Sc2GeO5 in C2/c, electrons by HSE06 + spin-orbit coupling → Seebeck coefficient α for a doping density of 1e+18/cm³ at 300 K -451 uV/K, Seebeck coefficient α for a doping density of 1e+19/cm³ at 300 K -257 uV/K, Seebeck coefficient α for a doping density of 1e+20/cm³ at 300 K -96 uV/K
BaAg2SiSeS3 in P1, no. 1, holes in the valence band by HSE06 + spin-orbit coupling → Seebeck coefficient α for a doping density of 1e+18/cm³ at 300 K 386 uV/K, Seebeck coefficient α for a doping density of 1e+19/cm³ at 300 K 198 uV/K, Seebeck coefficient α for a doping density of 1e+20/cm³ at 300 K 62 uV/K
BaCa2In6O12 in P-6, holes by HSE06 + spin-orbit coupling → Seebeck coefficient α for a doping density of 1e+18/cm³ at 300 K 749 uV/K, Seebeck coefficient α for a doping density of 1e+19/cm³ at 300 K 551 uV/K, Seebeck coefficient α for a doping density of 1e+20/cm³ at 300 K 353 uV/K, Seebeck coefficient α for a doping density of 1e+21/cm³ at 300 K 156 uV/K
Rb2SnO2 in P2_12_12_1, no. 19, holes in the valence band by r²SCAN + spin-orbit coupling → Seebeck coefficient α for a doping density of 1e+18/cm³ at 300 K 568 uV/K, Seebeck coefficient α for a doping density of 1e+19/cm³ at 300 K 370 uV/K, Seebeck coefficient α for a doping density of 1e+20/cm³ at 300 K 184 uV/K, Seebeck coefficient α for a doping density of 1e+21/cm³ at 300 K 55 uV/K
zeolite Li-A(BW) (LiAlSiO4·H2O), CB electrons by r²SCAN + spin-orbit coupling → Seebeck coefficient α for a doping density of 1e+18/cm³ at 300 K -408 uV/K, Seebeck coefficient α for a doping density of 1e+19/cm³ at 300 K -217 uV/K, Seebeck coefficient α for a doping density of 1e+20/cm³ at 300 K -70 uV/K
alpha-Sn2P2O7, holes in the valence band by HSE06 + spin-orbit coupling → Seebeck coefficient α for a doping density of 1e+18/cm³ at 300 K 632 uV/K, Seebeck coefficient α for a doping density of 1e+19/cm³ at 300 K 435 uV/K, Seebeck coefficient α for a doping density of 1e+20/cm³ at 300 K 246 uV/K, Seebeck coefficient α for a doping density of 1e+21/cm³ at 300 K 93 uV/K
CuNbO3 in P21/c, holes by HSE06 + spin-orbit coupling → Seebeck coefficient α for a doping density of 1e+18/cm³ at 300 K 711 uV/K, Seebeck coefficient α for a doping density of 1e+19/cm³ at 300 K 513 uV/K, Seebeck coefficient α for a doping density of 1e+20/cm³ at 300 K 316 uV/K, Seebeck coefficient α for a doping density of 1e+21/cm³ at 300 K 135 uV/K
BiMgO3 in R3, no. 146, CB electrons by HSE06 + spin-orbit coupling → Seebeck coefficient α for a doping density of 1e+18/cm³ at 300 K -506 uV/K, Seebeck coefficient α for a doping density of 1e+19/cm³ at 300 K -310 uV/K, Seebeck coefficient α for a doping density of 1e+20/cm³ at 300 K -134 uV/K, Seebeck coefficient α for a doping density of 1e+21/cm³ at 300 K -37 uV/K
Ba3Ge2B6O16 in P-1, no. 2, holes in the valence band by HSE06 + spin-orbit coupling (remark: The holes are so heavy that they may hop rather than move in bands, which the calculation assumes) → Seebeck coefficient α for a doping density of 1e+18/cm³ at 300 K 721 uV/K, Seebeck coefficient α for a doping density of 1e+19/cm³ at 300 K 523 uV/K, Seebeck coefficient α for a doping density of 1e+20/cm³ at 300 K 325 uV/K, Seebeck coefficient α for a doping density of 1e+21/cm³ at 300 K 132 uV/K
fluorapatite (Ca5(PO4)3F), CB electrons by HSE06 + spin-orbit coupling → Seebeck coefficient α for a doping density of 1e+18/cm³ at 300 K -408 uV/K, Seebeck coefficient α for a doping density of 1e+19/cm³ at 300 K -216 uV/K, Seebeck coefficient α for a doping density of 1e+20/cm³ at 300 K -69 uV/K
Y2ZnS4 in Fd-3m, electrons by HSE06 + spin-orbit coupling → Seebeck coefficient α for a doping density of 1e+18/cm³ at 300 K -327 uV/K, Seebeck coefficient α for a doping density of 1e+19/cm³ at 300 K -147 uV/K, Seebeck coefficient α for a doping density of 1e+20/cm³ at 300 K -41 uV/K
Mg2PdO4 in Cmmm, no. 65, holes in the valence band by r²SCAN + spin-orbit coupling → Seebeck coefficient α for a doping density of 1e+18/cm³ at 300 K 584 uV/K, Seebeck coefficient α for a doping density of 1e+19/cm³ at 300 K 387 uV/K, Seebeck coefficient α for a doping density of 1e+20/cm³ at 300 K 198 uV/K, Seebeck coefficient α for a doping density of 1e+21/cm³ at 300 K 63 uV/K
trechmannite (AgAsS2), CB electrons by HSE06 + spin-orbit coupling → Seebeck coefficient α for a doping density of 1e+18/cm³ at 300 K -669 uV/K, Seebeck coefficient α for a doping density of 1e+19/cm³ at 300 K -471 uV/K, Seebeck coefficient α for a doping density of 1e+20/cm³ at 300 K -272 uV/K, Seebeck coefficient α for a doping density of 1e+21/cm³ at 300 K -75 uV/K
cubic antiperovskite K3AuO, CB electrons by r²SCAN + spin-orbit coupling (remark: The undoped crystal's own electrons and holes change the coefficient by 10 μV/K or more up to 10¹⁸ per cm³ at 600 K and up to 10¹⁹ at 900 K, and the second set's often at heavier doping and lower temperature too. Those values hang on the gap, and on giving electrons and holes the same relaxation time. r2SCAN usually makes a gap too narrow. HSE06 gives these bands a gap of 1.39 eV) → Seebeck coefficient α for a doping density of 1e+18/cm³ at 300 K -477 uV/K, Seebeck coefficient α for a doping density of 1e+19/cm³ at 300 K -282 uV/K, Seebeck coefficient α for a doping density of 1e+20/cm³ at 300 K -115 uV/K, Seebeck coefficient α for a doping density of 1e+21/cm³ at 300 K -33 uV/K
TaRhSn in F-43m, no. 216, holes in the valence band by HSE06 + spin-orbit coupling → Seebeck coefficient α for a doping density of 1e+18/cm³ at 300 K 573 uV/K, Seebeck coefficient α for a doping density of 1e+19/cm³ at 300 K 381 uV/K, Seebeck coefficient α for a doping density of 1e+20/cm³ at 300 K 223 uV/K, Seebeck coefficient α for a doping density of 1e+21/cm³ at 300 K 117 uV/K
TeSe2 in P-3m1, no. 164, holes in the valence band by r²SCAN + spin-orbit coupling (remark: The undoped crystal's own electrons and holes change the coefficient by 10 μV/K or more up to 10¹⁹ per cm³ at 300 K, up to 10²⁰ at 600 K and up to 10²⁰ at 900 K, and the second set's often at heavier doping and lower temperature too. Those values hang on the gap, and on giving electrons and holes the same relaxation time. r2SCAN usually makes a gap too narrow. HSE06 gives these bands a gap of 0.15 eV) → Seebeck coefficient α for a doping density of 1e+18/cm³ at 300 K 98 uV/K, Seebeck coefficient α for a doping density of 1e+19/cm³ at 300 K 314 uV/K, Seebeck coefficient α for a doping density of 1e+20/cm³ at 300 K 181 uV/K, Seebeck coefficient α for a doping density of 1e+21/cm³ at 300 K 74 uV/K
HIO3 in P212121, holes by r²SCAN + spin-orbit coupling → Seebeck coefficient α for a doping density of 1e+18/cm³ at 300 K 683 uV/K, Seebeck coefficient α for a doping density of 1e+19/cm³ at 300 K 485 uV/K, Seebeck coefficient α for a doping density of 1e+20/cm³ at 300 K 292 uV/K, Seebeck coefficient α for a doping density of 1e+21/cm³ at 300 K 121 uV/K
CsBaPS4 in Pnma, electrons by HSE06 + spin-orbit coupling → Seebeck coefficient α for a doping density of 1e+18/cm³ at 300 K -436 uV/K, Seebeck coefficient α for a doping density of 1e+19/cm³ at 300 K -244 uV/K, Seebeck coefficient α for a doping density of 1e+20/cm³ at 300 K -90 uV/K, Seebeck coefficient α for a doping density of 1e+21/cm³ at 300 K -21 uV/K
vendidaite (Al2(SO4)(OH)3Cl·6H2O), CB electrons by HSE06 + spin-orbit coupling → Seebeck coefficient α for a doping density of 1e+18/cm³ at 300 K -403 uV/K, Seebeck coefficient α for a doping density of 1e+19/cm³ at 300 K -212 uV/K, Seebeck coefficient α for a doping density of 1e+20/cm³ at 300 K -68 uV/K
C10H8CdCl2N2 in Pban, no. 50, CB electrons by r²SCAN + spin-orbit coupling (remark: The electrons are so heavy that they may hop rather than move in bands, which the calculation assumes) → Seebeck coefficient α for a doping density of 1e+18/cm³ at 300 K -697 uV/K, Seebeck coefficient α for a doping density of 1e+19/cm³ at 300 K -499 uV/K, Seebeck coefficient α for a doping density of 1e+20/cm³ at 300 K -301 uV/K, Seebeck coefficient α for a doping density of 1e+21/cm³ at 300 K -101 uV/K
RbTl(SO4)2 in R32, no. 155, CB electrons by r²SCAN + spin-orbit coupling → Seebeck coefficient α for a doping density of 1e+18/cm³ at 300 K -546 uV/K, Seebeck coefficient α for a doping density of 1e+19/cm³ at 300 K -349 uV/K, Seebeck coefficient α for a doping density of 1e+20/cm³ at 300 K -166 uV/K, Seebeck coefficient α for a doping density of 1e+21/cm³ at 300 K -34 uV/K
Cu2CdSiSe2S2 in C2, no. 5, CB electrons by HSE06 + spin-orbit coupling → Seebeck coefficient α for a doping density of 1e+18/cm³ at 300 K -275 uV/K, Seebeck coefficient α for a doping density of 1e+19/cm³ at 300 K -109 uV/K, Seebeck coefficient α for a doping density of 1e+20/cm³ at 300 K -29 uV/K
Li2W2O7 in P-1, no. 2, holes in the valence band by HSE06 + spin-orbit coupling (remark: The holes are so heavy that they may hop rather than move in bands, which the calculation assumes) → Seebeck coefficient α for a doping density of 1e+18/cm³ at 300 K 751 uV/K, Seebeck coefficient α for a doping density of 1e+19/cm³ at 300 K 552 uV/K, Seebeck coefficient α for a doping density of 1e+20/cm³ at 300 K 354 uV/K, Seebeck coefficient α for a doping density of 1e+21/cm³ at 300 K 155 uV/K
Sr2GeF8 in C2/m, holes by HSE06 + spin-orbit coupling → Seebeck coefficient α for a doping density of 1e+18/cm³ at 300 K 733 uV/K, Seebeck coefficient α for a doping density of 1e+19/cm³ at 300 K 535 uV/K, Seebeck coefficient α for a doping density of 1e+20/cm³ at 300 K 335 uV/K, Seebeck coefficient α for a doping density of 1e+21/cm³ at 300 K 122 uV/K